DFT results

| formula | space group | observed | functional | heat capacity at constant pressure at 300 K by PBEsol [J/(mol K)] |
|---|---|---|---|---|
| pyrochlore neodymium zirconate (Nd2Zr2O7) | - | heat capacity = 223.39 J/(mol K) (298 K) | PBEsol, quasi-harmonic to first order, at constant pressure, with the electrons' part, if any | 228 |
| intermetallic ZrFe<sub>4</sub>Al | F-43m | - | PBEsol, quasi-harmonic to first order, at constant pressure, with the electrons' part, if any | 139.8 |
| NaGaTe2 | I4/mcm, No. 140 | - | PBEsol, quasi-harmonic to first order, at constant pressure, with the electrons' part, if any | 100.8 |
| Mg2Co5B4 | Pbam | - | PBEsol, quasi-harmonic to first order, at constant pressure, with the electrons' part, if any | 224 |
| cubic Laves phase LuCo2 | Fd-3m | - | PBEsol, quasi-harmonic to first order, at constant pressure, with the electrons' part, if any | 75.0 |
| zircon-type yttrium arsenate (YAsO4) | - | heat capacity = 120.75 J/(mol K) (single crystal, 298.15 K) | PBEsol, quasi-harmonic to first order, at constant pressure, with the electrons' part, if any | 111.6 |
| intermetallic Eu<sub>2</sub>Cu<sub>3</sub>Ag<sub>6</sub>In<sub>8</sub> | R-3m | - | PBEsol, quasi-harmonic to first order, at constant pressure, with the electrons' part, if any | 490 |
| calcium aluminum oxide Ca<sub>2</sub>Al<sub>3</sub>O<sub>6</sub> | I-43m | - | PBEsol, quasi-harmonic to first order, at constant pressure, with the electrons' part, if any | 196 |
| strontium zinc oxide SrZn<sub>2</sub>O<sub>3</sub> | Cmc2<sub>1</sub> | - | PBEsol, quasi-harmonic to first order, at constant pressure, with the electrons' part, if any | 126.0 |
| zirconium titanium nitride ZrTi<sub>5</sub>N<sub>4</sub> | C2/m | - | PBEsol, quasi-harmonic to first order, at constant pressure, with the electrons' part, if any | 197 |
| manganese cobalt boride MnCoB<sub>2</sub> | Pmn2<sub>1</sub> | - | PBEsol, quasi-harmonic to first order, at constant pressure, with the electrons' part, if any | 74.0 |
| magnesium rhodium titanium oxide MgRh<sub>2</sub>TiO<sub>6</sub> | R3 | - | PBEsol, quasi-harmonic to first order, at constant pressure, with the electrons' part, if any | 186 |
| Mn5O8 | C2/m | - | PBEsol, quasi-harmonic to first order, at constant pressure, with the electrons' part, if any | 247 |
| Cu<sub>2</sub>S<sub>3</sub>Si | P2<sub>1</sub>/c | - | PBEsol, quasi-harmonic to first order, at constant pressure, with the electrons' part, if any | 132.0 |
| intermetallic Ti<sub>15</sub>Mn<sub>8</sub>Co<sub>8</sub>Ga | F-43m | - | PBEsol, quasi-harmonic to first order, at constant pressure, with the electrons' part, if any | 736 |
| CaGeSe<sub>2</sub> | Pm | - | PBEsol, quasi-harmonic to first order, at constant pressure, with the electrons' part, if any | 96.8 |